First-principles data

formula	symmetry	theory	remark	ΔHf [eV atom⁻¹]	expt.
V4C2As	Pnma	r²SCAN	-	-0.60	-
AuSCl	P-1	r²SCAN+rVV10	-	-0.26	-
hexagonal indium zinc sulfide	P63mc	PBEsol+D3(BJ)	doubtful: it includes the strain energy of another functional's geometry	-0.67	-
Bi3GaTe6	Cmc21	r²SCAN+rVV10	-	-0.19	-
Np3InRb3S8	R-3m	r²SCAN+rVV10	-	-1.67	-
Sc4Mg3Rh	P4/mmm	r²SCAN	-	-0.28	-
MnK2CsCl5	I4/mcm	r²SCAN+U+rVV10	-	-2.07	-
NiCoCr3SiC	F-43m	r²SCAN	-	-0.20	-
YAgKCl5	C2/c	r²SCAN+rVV10	-	-2.07	-
L21 AlTiFe2	-	r²SCAN	-	-0.26	-
ordered Ba0.5Sr0.5Ge2As2	P2/m	LDA	-	-0.43	-
Rh3V	P63/mmc	GGA-PBEsol	-	-0.41	-
Rb2ZrBr6	Fm-3m	PET-OMat-S (machine-learned potential)	-	-1.78	-
InPdMg2	P63/mmc	r²SCAN	-	-0.46	-
Y4AsBi3	Cmmm	GGA-PBEsol	-	-1.09	-
LaGe3N5	P212121	r²SCAN	-	-0.57	-
FeSO4 (ferrous sulphate)	Pnma	RPBE	-	-1.07	FeSO4 (phase not stated): formation enthalpy = -928.4 kJ/mol (298 K)
Ba2AgP	R3m	TPSS	doubtful: it includes the strain energy of another functional's geometry	-0.66	-
Zn3Co2Sb4	P-1	r²SCAN+rVV10	-	-0.03	-
HgAcCsSe3	Cmcm	r²SCAN+rVV10	-	-1.51	-
InCaN	P4/nmm	optB88-vdW	-	-0.87	-
Bi4Mg2Sr3Li2	P-3m1	r²SCAN+rVV10	-	-0.89	-
Ga2Pd	Fm-3m	MACE-MPA-0 (machine-learned potential)	-	-0.45	-
K3I2Br	P-3m1	r²SCAN+rVV10	-	-1.78	-
TaTiLaO6	P-31c	MACE-MPA-0 (machine-learned potential)	-	-3.38	-
C16H24Br2N4O2S2	P-1	r²SCAN+rVV10	-	-0.23	-
InGe	P4/mmm	r²SCAN	-	0.31	-
MgAgSr2	P4/mmm	LDA	-	-0.15	-
Ir2TiSc	P4/mmm	HSE06	doubtful: it includes the strain energy of another functional's geometry	-1.15	-
CuNi5Ge3	P63/mcm	r²SCAN	-	-0.20	-
SiI4 (tetraiodosilane)	Pa-3	vdW-DF3-opt2	-	-0.31	formation enthalpy = -189.5 kJ/mol (298 K)
RhInO4	P21/c	r²SCAN	-	-1.12	-